{"compound": "hexagonal Zn (0001) on a cubic BeS (111)B substrate", "method": "r2SCAN+rVV10", "minimum interfacial distance [Å]": 2.28, "interface dipole potential [eV]": -0.645}
{"compound": "orthorhombic Ta₅B₆ (010) on a cubic VIr₃ (110) substrate", "method": "r2SCAN+rVV10", "minimum interfacial distance [Å]": 1.91}
{"compound": "cubic Pd₃Sn (111) on an orthorhombic SiSe₂ (100) substrate", "method": "r2SCAN+rVV10", "minimum interfacial distance [Å]": 2.46, "interface dipole potential [eV]": 0.654}
{"compound": "I4/mcm Cr5B3(112) on C2/c YNbO4(22-1)", "method": "r2SCAN+rVV10", "minimum interfacial distance [Å]": 1.91, "interface dipole potential [eV]": 0.68}